DFT results

rhombohedral CrSiTe3 (R-3); r2SCAN+rVV10; stiffness coefficient c15: -4.5 GPa
triclinic C26H38N6S2 (P-1); r2SCAN+rVV10; stiffness coefficient c24: 0.2 GPa; stiffness coefficient c25: -2.1 GPa; stiffness coefficient c26: 0.7 GPa; stiffness coefficient c34: -1.6 GPa; stiffness coefficient c35: -0.6 GPa; stiffness coefficient c36: 1.6 GPa
orthorhombic NbNiGe (Pnma); r²SCAN; stiffness coefficient c44: 115 GPa; stiffness coefficient c55: 58.8 GPa; stiffness coefficient c66: 85.0 GPa
orthorhombic CoRu3 (Pmmn); r²SCAN; stiffness coefficient c44: 149 GPa; stiffness coefficient c55: 135 GPa; stiffness coefficient c66: 130 GPa